DFT results

With r2SCAN+rVV10, we obtain for La6P5S (C2/m) a ⟨V$_{Bader}$⟩(La) of 22.4 Å^3, a ⟨V$_{Bader}$⟩(P) of 32.6 Å^3 and a ⟨V$_{Bader}$⟩(S) of 29.9 Å^3.